Simulation summary

We ran PET-OMat-S (machine-learned potential) on In₈CdAu (C222, no. 21) and found that its volume of the unit cell is 545.1 Å³ and its number of formula units Z is 2.